tetragonal Rb₂CaBr₂I₂ [No. 139]
functional: HSE06 hybrid DFT
theoretical smallest direct gap: 4.979 eV

triclinic Cd₄Zn₂Se₂Te₃S [No. 1], +2% biaxial strain in (100), no Poisson relaxation
functional: TM
theoretical smallest direct gap: 0.864 eV